Calculated properties

DFT-r2SCAN gives a neutral indium vacancy (VIn) (site 2 of 3) in BaAg₆In₆ (C2/m, #12) (26-atom supercell, referenced to the pure elements) an E_form of 1.15 eV.
DFT-PBEsol gives PbPtO₃ (Cmcm, #63) (remark: doubtful: the gap is so narrow that the bands may be inverted) a conduction-band effective mass of 0.77 m0.
DFT-r2SCAN gives Zn₂TiON₂ (Cmc2₁, #36) an E_form of -1.24 eV atom⁻¹.
DFT-PBEsol gives Ga2SiTe (I-42d) (remark: doubtful) a conduction-band effective mass of 0.16 m0.
DFT-PBEsol gives TaNi₂Si₂ (I4/mmm, #139) (at 10 GPa) (remark: without LO-TO splitting) a top zone-centre optical mode of 602 cm⁻¹.
HSE06 + SOC predicts that BaSrMgP₂ (Cmc2₁, #36) has an electrical conductivity per relaxation time σ/τ of the undoped material at 900 K of 0.00025 ×10¹⁸ per Ω m s.
r²SCAN+U predicts that Sr2MnAsO6 (I4/m) (at 600 K) has a κL along a in a single 100 nm grain of 2.8 W/m·K, a b-axis κph within one 100 nm crystallite of 2.8 W/m·K and a single-grain lattice thermal conductivity κl (c axis, 100 nm grain) of 1.9 W/m·K.
rVV10 gives Bi₂Te₃ (R3m, #160) a lowest ω_opt(Γ) (< 0 if imaginary) of 31.43 cm⁻¹, a mean phonon thermal conductivity κph at a temperature of 300 K of 1.366 W/m·K, a κ_lat ⊥ c at 300 K of 1.698 W/m·K, a c-axis lattice thermal conductivity at 300 K of 0.703 W/m·K and an average lattice thermal conductivity of the isotopically pure crystal at 300 K of 1.372 W/m·K. Measurements on Bi2Te3 (R-3m) find a thermal conductivity of 3 W/(m K), a thermal conductivity of 2 W/(m K) (single crystal, 2.3e+19 carriers per cm³, in the basal plane, 300 K, n-type) and a thermal conductivity of 0.7 W/(m K) (along c, 300 K, lattice part).
DFT-r2SCAN predicts that In₈GaSn₆ (R3̄, #148) has an unscreened free-electron (Drude) plasma energy of 4.76 eV, a minimum unscreened plasma energy over polarizations of 4.37 eV, a lowest plasmon energy ħω_pl of 11.92 eV, a −ε′/ε″ (633 nm) of 1.2, a solar absorptivity of the opaque material of 18 % and a fraction of daylight transmitted by a 10-nm-thick film of 11 %.
DFT-r2SCAN predicts that cubic ZnIn2S4 (Fd-3m) has a main Raman peak position of 357 cm⁻¹, an area fraction of the most intense Raman line in per cent of 67, a Raman efficiency of the strongest peak of 560 ×10⁻⁹ per cm per sr, a Raman efficiency summed over all modes of 840 ×10⁻⁹ per cm per sr and a mean ε∞ of 6.51. Measurements on ZnIn2S4 (phase not stated) find an electronic permittivity of 6 (in the basal plane, 300 K, uniaxial (non-spinel) modification, infrared).
r²SCAN+rVV10 predicts that BaCa₂F (Fd3̄m, #227) has a main component Vzz of the EFG tensor at Ba of 0.00 ×10²¹ V/m², a main component Vzz of the EFG tensor at Ca of -4.09 ×10²¹ V/m², an EFG asymmetry (Ca) of 0.00, a Ca quadrupolar coupling magnitude of 4.04 MHz, a highest zero-field quadrupole resonance frequency of the Ca nuclei of 0.865 MHz and a main component Vzz of the EFG tensor at F of 0.00 ×10²¹ V/m².
DFT-r2SCAN predicts that Sc₄Ir₃Ga (P4/mmm, #123) has an average partial charge on scandium by Bader partitioning of 1.60 e, an average partial charge on iridium by Bader partitioning of -1.87 e and an average partial charge on gallium by Bader partitioning of -0.80 e.
BEEF-vdW predicts that a (010)-oriented USi surface (Pnma, #62) (5.2 Å slab) (remark: doubtful: it includes the strain energy of another functional's geometry) has a surface energy per unit area of 1.28 J/m^2.
r²SCAN+rVV10 with HSE06 band edges gives the monoclinic Ga₂O₃(100)/loellingite FeAs₂(101) heterointerface a valence band lineup (Ga₂O₃ measured from FeAs₂) of -3.15 eV and a conduction band lineup (Ga₂O₃ measured from FeAs₂) of -0.31 eV.
OFR2 predicts that Mn₈B₃C (P422, #89) has a mean density of states in a window of roughly ±0.4 eV centred on EF of 1.056 states/eV per atom.
r²SCAN with HSE06 band edges gives a praseodymium dopant on a scandium site (PrSc) in MgScGaO₄ (Imma, #74) (in the growth environment that most promotes this defect) an energy of formation for net charge +1 with the electron chemical potential at the VBM of 1.99 eV and an energy of formation for net charge 0 with the electron chemical potential at the VBM of 2.75 eV.